According to DFT-r2SCAN, Cd1 Ce1 O8 Pa2 (I-4m2) has a formation energy of -3.43 eV/atom. According to DFT-r2SCAN, Fe1 Nb1 Ni14 (P4/mmm) has a formation energy of -0.05 eV/atom. According to r2SCAN+D3(BJ)-ATM, Ca1 Hf1 O5 Si1 (C2/c) (remark: doubtful: it includes the strain energy of another functional's geometry) has a formation energy of -3.50 eV/atom. According to SCAN+rVV10, As1 Ir1 O8 Tl2 (Cmmm) has a formation energy of -0.91 eV/atom. According to DFT-PBEsol, diopside (CaMgSi2O6) (C2/c) has a formation energy of -3.01 eV/atom. Experiment gives CaMgSi2O6 (C2/c) a formation enthalpy of -3200.5 kJ/mol (diopside, 298 K). According to r2SCAN+rVV10, Ag1 Cd2 In1 S4 (Cmmm) has a formation energy of -0.65 eV/atom. According to r2SCAN+rVV10, Ba2 Cl3 K1 Ni1 (P4/mmm) has a formation energy of -1.65 eV/atom. According to DFT-r2SCAN, Ru1 Sn2 Y3 (Pnma) has a formation energy of -0.71 eV/atom. According to PBEsol+D3, Cd4SSe2Te (P-4m2) has a formation energy of -0.49 eV/atom. At the r2SCAN+U+rVV10 level, Bi1 Br6 Tl1 V1 (P-31c) shows a formation energy of -0.95 eV/atom. At the DFT-HSE06 level, HfNbRuCu (Pmmm) shows a formation energy of -0.28 eV/atom. According to DFT-r2SCAN, ScSi (Pnma) has a formation energy of -0.88 eV/atom. According to DFT-r2SCAN, Cm4TiO4Se4 (C2/m) has a formation energy of -2.79 eV/atom. According to DFT-HSE06, Li1 O2 Ta1 (P63/mmc) has a formation energy of -2.50 eV/atom. According to DFT (LDA), Cu4 Mg1 Zr1 (F-43m) (remark: doubtful: it includes the strain energy of another functional's geometry) has a formation energy of -0.16 eV/atom. According to r2SCAN+rVV10, Ag1 Br6 Nb1 (R-3) has a formation energy of -0.85 eV/atom.